orthorhombic ordered Ga0.5Al0.5P0.25As0.75 (Pmm2), neutral interstitial hydrogen (H(i)), 32 atoms/cell
functional: r²SCAN
total spin moment per cell: 0.989 μB
maximum local spin moment: 0.082 μB